Simulation summary

We ran r2SCAN+rVV10 on AlPSe [P21/m, monoclinic] and found that its mean Bader charge on aluminum atoms is 2.19 e, its mean Bader charge on phosphorus atoms is -0.68 e and its mean Bader charge on selenium atoms is -1.50 e. We ran r²SCAN on Pt8Cu2Sb [C2/m, monoclinic] and found that its imaginary part of the interband dielectric function at 3 eV is 13 and its imaginary part of the interband dielectric function at 5 eV is 6.2.